First-principles data

With DFT-r2SCAN, we obtain for MgCdZn₂Te₄ [R3m, rhombohedral] a cell volume (hexagonal axes) of 756.4 Å³, a number of formula units Z of 3 and a volume per atom of 31.51 Å³. Calculations on Gd₂CuO₄ [I4/mmm, tetragonal] with PET-OMat-S (machine-learned potential) yield a unit cell volume of 182.4 Å³, a number of atoms in the cell of 14 and a volume per atom of 13.03 Å³. Calculations on GaAl2As3 [P3m1] with DFT-PBEsol yield a volume of the unit cell (Z = 1) of 137.9 Å³. With PET-MAD-S 1.6 (machine-learned potential), we obtain for BiSbSe₄ [P6̄m2, hexagonal] a cell volume (Z = 1) of 160.5 Å³. With r2SCAN+rVV10, we obtain for NaCl-type YP a unit cell volume (Z = 4) of 182.0 Å³. With DFT-PBE, we obtain for Hg₂SSe [P3m1, trigonal] a unit cell volume of 115.6 Å³ and a number of formula units Z of 1. With r2SCAN+U, we obtain for Sr₂ZnCoO₄ [Pmc2₁, orthorhombic] a conventional cell volume of 219.8 Å³ and a number of atoms in the cell of 16. With PET-OMAD-S (machine-learned potential), we obtain for Mo₅As₄ [I4/m, tetragonal] a volume of the unit cell of 297.8 Å³ and a number of atoms in the cell of 18. Calculations on Ca₅Li [P1̄, triclinic] with DFT-PBEsol yield a cell volume (Z = 1) of 224.8 Å³. With PET-OMat-S+D3(BJ) (machine-learned potential), we obtain for Cd₂SSe [I4̄2d, tetragonal] a volume of the conventional unit cell of 430.1 Å³ and a number of atoms in the cell of 16. With DFT-r2SCAN, we obtain for CaRuRhB₂ [I4̄m2, tetragonal] a unit cell volume of 152.5 Å³ and a number of atoms in the cell of 10. With DFT-PBEsol, we obtain for NiZr2N2 [I4/mmm] a volume of the conventional unit cell of 118.4 Å³ and a number of formula units Z of 2. With PET-MAD-S 1.6 (machine-learned potential), we obtain for CdZnSe₂ [P3m1, trigonal] a unit cell volume of 102.8 Å³ and a number of formula units Z of 1. Calculations on Na₂GeN₂ [P4̄m2, tetragonal] with HSEsol yield a volume of the conventional unit cell of 57.75 Å³ and a number of atoms in the cell of 5. With r2SCAN+U, we obtain for MgV6O15 [Cm] a unit cell volume of 516.1 Å³, a number of atoms in the cell of 44 and a volume per atom of 11.73 Å³. With DFT-r2SCAN, we obtain for La3RhSe2 [I4/mmm] a conventional cell volume of 339.0 Å³ and a number of atoms in the cell of 12.